First-principles data

DFT-r2SCAN predicts that PdZr5Sb3 (P6_3/mcm) has an incompressibility of 125 GPa. DFT-r2SCAN predicts that NiAuSb2 (P-3m1) has an incompressibility of 103 GPa. r2SCAN+rVV10 predicts that Zn3HgS4 (P6_3mc) has an incompressibility of 75 GPa. DFT-r2SCAN predicts that VP3 (Imm2) has an incompressibility of 130 GPa. r2SCAN+rVV10 predicts that RuNa2I6 (R-3) has an incompressibility of 15 GPa. PET-OMat-S (machine-learned potential) predicts that Cd6S2SeTe3 (C2/m) has an incompressibility of 54 GPa. r2SCAN+U gives Ni2SiP4O14 (C2/c) an incompressibility of 79 GPa. r2SCAN+U gives Ti11LaO20 (P-1) an incompressibility of 153 GPa.